Simulation summary

compound  symmetry  functional  remark  result
ZrV2Mn  P4/mmm  MACE-MPA-0 (machine-learned potential)  -  volume of the unit cell (4 atoms) 59.89 Å³
monoclinic Au2Cs6IBr3  C2, no. 5  DFT (PBEsol)  -  volume of the unit cell 1143 Å³; number of atoms in the cell 24
cubic dititanium carbide  Fd-3m, no. 227  r2SCAN+rVV10  -  unit cell volume 636.0 Å³; number of atoms in the cell 48
rhombohedral GaTa2Ge  R3m, no. 160  TM  -  unit cell volume (hexagonal axes, Z = 3) 198.8 Å³; volume per atom 16.56 Å³
hexagonal Fe2SrO6  P6_3/mcm, no. 193  PBEsol+U  not the ground state  unit cell volume (18 atoms) 222.3 Å³; volume per atom 12.35 Å³
trigonal CaLi2C6P  P3m1, no. 156  DFT (PBE)  -  cell volume V (Z = 1) 124.2 Å³
trigonal SnIn2SiO6  P31m, no. 157  HSE06 hybrid DFT  -  unit cell volume 153.9 Å³; number of formula units Z 1
cubic calcium zirconate  Pm-3m, no. 221  SOGGA11-X  -  unit cell volume 69.61 Å³; number of atoms in the cell 5